r²SCAN gives Mg$_3$Pd$_3$Sn$_4$ (Im$\bar{3}$m) a mass density of 6.87 g/cc, a cohesive energy E$_c$ of 3.47 eV/atom and a total density of states (TDOS) at E$_F$ of 0.25 per eV per atom.